First-principles data

[BLYP] cubic BaMg3Se4 in Pm-3m, No. 221 (remark: doubtful: it includes the strain energy of another functional's geometry): ΔH_mix relative to MgSe (Fm-3m) and BaSe (Fm-3m) = 273.2 meV atom⁻¹